Simulation summary

At the r²SCAN+U+rVV10 level, Ag2CdMnBr6 (silver cadmium manganese bromide) (R3, no. 146) shows an electron DOS effective mass of 0.25 m_e, a CB effective density of states at 300 K of 3.2e+18 per cm³, an energy separation to the next conduction band of the same spin of 1.01 eV, a hole effective mass of 2.7 m_e, an effective hole mass for density of states calculations of 5.1 m_e and a VB effective density of states at 300 K of 2.9e+20 per cm³.

According to r2SCAN meta-GGA, AgRhSe2 (silver rhodium selenide) (C2/m, no. 12) has an electron DOS effective mass of 0.48 m_e, a CB effective density of states at 300 K of 8.4e+18 per cm³, an energy separation to the next conduction band of 0.87 eV, a hole effective mass of 0.86 m_e, an effective hole mass for density of states calculations of 1.8 m_e and a VB effective density of states at 300 K of 6e+19 per cm³.

At the r²SCAN+U level, CoRh2GeO6 (R3) shows an electron DOS effective mass of 3.3 m_e, a CB effective density of states at 300 K of 1.5e+20 per cm³, an energy separation to the next conduction band of the same spin of 0.53 eV, a spin splitting between the conduction band edges of 0.00 eV, a hole effective mass of 5.6 m_e and an effective hole mass for density of states calculations of 10 m_e.

At the r2SCAN meta-GGA level, copper(I) hexafluorophosphate (CuPF6) (Fm-3m, no. 225) shows an electron DOS effective mass of 0.57 m_e, a CB effective density of states at 300 K of 1.1e+19 per cm³, an energy separation to the next conduction band of 4.63 eV, a hole effective mass of 12 m_e, an effective hole mass for density of states calculations of 31 m_e and a VB effective density of states at 300 K of 4.3e+21 per cm³.

According to r²SCAN+rVV10, ZnS2O6F2 (P-3, no. 147) has an electron DOS effective mass of 0.63 m_e, a CB effective density of states at 300 K of 1.2e+19 per cm³, an energy separation to the next conduction band of 2.16 eV, a hole effective mass of 3.8 m_e, an effective hole mass for density of states calculations of 16 m_e and a VB effective density of states at 300 K of 1.6e+21 per cm³.

According to r²SCAN+rVV10, PbAu2Cl8 (lead gold chloride) (I422, no. 97) has an electron DOS effective mass of 2.3 m_e, a CB effective density of states at 300 K of 8.8e+19 per cm³, an energy separation to the next conduction band of 0.00 eV, a hole effective mass of 3.3 m_e, an effective hole mass for density of states calculations of 4.4 m_e and a VB effective density of states at 300 K of 2.3e+20 per cm³.

According to r²SCAN+rVV10, Cs2(OH)Br (P2_1/m, no. 11) has an electron DOS effective mass of 0.38 m_e, a CB effective density of states at 300 K of 6e+18 per cm³, an energy separation to the next conduction band of 0.57 eV, a hole effective mass of 6.7 m_e, an effective hole mass for density of states calculations of 12 m_e and a VB effective density of states at 300 K of 1e+21 per cm³.

At the r²SCAN+U+rVV10 level, MoC3OS2Cl7 (Pc, no. 7) shows an electron DOS effective mass of 4.3 m_e, a CB effective density of states at 300 K of 2.2e+20 per cm³, an energy separation to the next conduction band of the same spin of 0.05 eV, a spin splitting between the conduction band edges of 0.00 eV, a hole effective mass of 35 m_e and an effective hole mass for density of states calculations of 8.1 m_e.

According to r²SCAN+rVV10, KGaPaBr6 (potassium gallium protactinium bromide) (P-31c, no. 163) has an electron DOS effective mass of 24 m_e, a CB effective density of states at 300 K of 3e+21 per cm³, an energy separation to the next conduction band of the same spin of 0.00 eV, a spin splitting between the conduction band edges of 0.40 eV, an effective hole mass for density of states calculations of 23 m_e and a VB effective density of states at 300 K of 2.8e+21 per cm³.

According to r²SCAN+rVV10, RbAg2AuS2 (rubidium silver gold sulfide) (C2/m, no. 12) has an electron DOS effective mass of 0.71 m_e, a CB effective density of states at 300 K of 1.5e+19 per cm³, an energy separation to the next conduction band of 0.62 eV, a hole effective mass of 0.55 m_e, an effective hole mass for density of states calculations of 0.61 m_e and a VB effective density of states at 300 K of 1.2e+19 per cm³.

At the r²SCAN+U level, Gd5Mo2O12 (gadolinium molybdenum oxide) (P1, no. 1) shows an electron DOS effective mass of 5.2 m_e, a CB effective density of states at 300 K of 3e+20 per cm³, an energy separation to the next conduction band of the same spin of 0.05 eV, a spin splitting between the conduction band edges of 0.00 eV, a hole effective mass of 19 m_e and an effective hole mass for density of states calculations of 7.7 m_e.

At the r2SCAN meta-GGA level, KUNbO6 (potassium uranium niobium oxide) (Pnma, no. 62) shows an electron DOS effective mass of 25 m_e, a CB effective density of states at 300 K of 3.1e+21 per cm³, an energy separation to the next conduction band of 0.00 eV, a hole effective mass of 4.4 m_e, an effective hole mass for density of states calculations of 4.9 m_e and a VB effective density of states at 300 K of 2.7e+20 per cm³.

According to r²SCAN+U, LiFeSi2O6 clinopyroxene (P2_1/c, no. 14) has an electron DOS effective mass of 25 m_e, a CB effective density of states at 300 K of 3.1e+21 per cm³, an energy separation to the next conduction band of the same spin of 0.00 eV, a hole effective mass of 5.2 m_e, an effective hole mass for density of states calculations of 8.1 m_e and a VB effective density of states at 300 K of 5.8e+20 per cm³.

According to r2SCAN meta-GGA, Ba2InGaO5 (barium indium gallium oxide) (Cmc2_1, no. 36) has an electron DOS effective mass of 0.37 m_e, a CB effective density of states at 300 K of 5.6e+18 per cm³, an energy separation to the next conduction band of 1.02 eV, a hole effective mass of 5.3 m_e, an effective hole mass for density of states calculations of 13 m_e and a VB effective density of states at 300 K of 1.1e+21 per cm³.

According to r2SCAN meta-GGA, Sc4TiO4Se4 (C2/m) has an electron DOS effective mass of 0.59 m_e, a CB effective density of states at 300 K of 1.2e+19 per cm³, an energy separation to the next conduction band of 1.17 eV, a hole effective mass of 0.35 m_e, an effective hole mass for density of states calculations of 1.0 m_e and a VB effective density of states at 300 K of 2.5e+19 per cm³.

At the r²SCAN+rVV10 level, barium zirconium selenide (BaZrSe3) (Pnma, no. 62) shows an electron DOS effective mass of 0.60 m_e, a CB effective density of states at 300 K of 1.2e+19 per cm³, an energy separation to the next conduction band of 0.00 eV, a hole effective mass of 0.66 m_e, an effective hole mass for density of states calculations of 1.2 m_e and a VB effective density of states at 300 K of 3.1e+19 per cm³.

At the r²SCAN+rVV10 level, K2TiGeS5 (Cmc2_1, no. 36) shows an electron DOS effective mass of 3.8 m_e, a CB effective density of states at 300 K of 1.8e+20 per cm³, an energy separation to the next conduction band of 0.00 eV, a hole effective mass of 1.2 m_e, an effective hole mass for density of states calculations of 3.5 m_e and a VB effective density of states at 300 K of 1.6e+20 per cm³.

At the r²SCAN+rVV10 level, Cs4CdSb2Cl12 (R-3m) shows an electron DOS effective mass of 1.1 m_e, a CB effective density of states at 300 K of 2.9e+19 per cm³, an energy separation to the next conduction band of 0.97 eV, a hole effective mass of 1.4 m_e, an effective hole mass for density of states calculations of 4.1 m_e and a VB effective density of states at 300 K of 2.1e+20 per cm³.

At the r2SCAN meta-GGA level, Ca3WO5Cl2 (Pnma) shows an electron DOS effective mass of 5.0 m_e, a CB effective density of states at 300 K of 2.8e+20 per cm³, an energy separation to the next conduction band of 0.00 eV, a hole effective mass of 2.3 m_e, an effective hole mass for density of states calculations of 4.9 m_e and a VB effective density of states at 300 K of 2.8e+20 per cm³.

According to r2SCAN meta-GGA, zirconium sulfate (Zr(SO4)2) (Pnma, no. 62) has an electron DOS effective mass of 4.9 m_e, a CB effective density of states at 300 K of 2.7e+20 per cm³, an energy separation to the next conduction band of 0.00 eV, a hole effective mass of 7.9 m_e, an effective hole mass for density of states calculations of 9.8 m_e and a VB effective density of states at 300 K of 7.7e+20 per cm³.

According to r²SCAN+U, Sr2FeAmO6 (strontium iron americium oxide) (Fm-3m, no. 225) has an electron DOS effective mass of 2.4 m_e, a CB effective density of states at 300 K of 9.6e+19 per cm³, an energy separation to the next conduction band of the same spin of 0.94 eV, a spin splitting between the conduction band edges of 1.12 eV, a hole effective mass of 2.2 m_e and an effective hole mass for density of states calculations of 3.4 m_e.

According to r²SCAN+U, Rb2MnF6 (Fm-3m) has an electron DOS effective mass of 5.0 m_e, a CB effective density of states at 300 K of 2.8e+20 per cm³, an energy separation to the next conduction band of the same spin of 0.12 eV, a spin splitting between the conduction band edges of 0.69 eV, a hole effective mass of 39 m_e and an effective hole mass for density of states calculations of 35 m_e.

At the r2SCAN meta-GGA level, tellurium trioxide (TeO3) (R-3c, no. 167) shows an electron DOS effective mass of 0.54 m_e, a CB effective density of states at 300 K of 1e+19 per cm³, an energy separation to the next conduction band of 4.98 eV, a hole effective mass of 3.5 m_e, an effective hole mass for density of states calculations of 9.9 m_e and a VB effective density of states at 300 K of 7.8e+20 per cm³.

At the r2SCAN meta-GGA level, SrSnF6 (strontium tin fluoride) (P312, no. 149) shows an electron DOS effective mass of 0.70 m_e, a CB effective density of states at 300 K of 1.5e+19 per cm³, an energy separation to the next conduction band of 4.07 eV and an energy spacing of the two uppermost valence bands of 0.00 eV.